DFT results

Q: What does r2SCAN+rVV10 with HSE06 band edges give for a Nb atom occupying a Ti lattice site (Nb_Ti) in ilmenite-type TiSnO₃?
A: The acceptor ionization energy (-1/0) is 1.35 eV.

Q: What does r2SCAN+rVV10 give for Pb(PF6)F (space group P-1)?
A: The average QTAIM atomic volume of Pb is 20.6 Å^3, the average QTAIM atomic volume of P is 2.1 Å^3 and the average QTAIM atomic volume of F is 12.3 Å^3.

Q: What does r2SCAN with HSE06 band edges give for a N atom occupying an O lattice site (N_O) in Na₂Ga₂GeO₆ (space group C2/m) (Wyckoff 4i, at 0.25 0 0.31 in direct coordinates)?
A: The N_unpaired (q = +1) is 2, the N_unpaired (q = 0) is 1 and the N_unpaired (q = -1) is 0.00.

Task: estimate the r2SCAN+rVV10 result for CuNiFeKrS₄ (space group P2₁/m).
Answer: density ρ 3.53 g cm⁻³, formation energy ΔEcp relative to the most competing phases 364 meV/atom, cohesive energy 3.37 eV atom⁻¹ and electronic density of states at the Fermi level N(EF) 0.42 per eV per atom

Task: estimate the r2SCAN with HSE06 band edges result for a film of ZrN on Cd₂SeTe(001) (remark: this method failed a lab check: a barrier's change between two contacts on one III–V crystal; this method failed a lab check: a barrier's change between two nitrides or other such compounds on Si or Ge).
Answer: Schottky barrier height for electrons 0.321 eV and Schottky barrier height for holes 0.775 eV

Task: estimate the r²SCAN result for Ag2RhV2S6 (space group P-1).
Answer: maximum integrated spin magnetization within an atomic sphere 1.36 μB

Task: estimate the GGA-PBEsol result for Ba₂CdBi₂ (space group Cmc2₁).
Answer: E_form -0.8 eV atom⁻¹

Q: What does r2SCAN+U give for Mn7(PO4)6 (space group P-1)?
A: The effective mass of electrons is 2.20 m_0.